MnU4N5 (space group Immm, no. 71) by r²SCAN -> volume 13.8 Å³/atom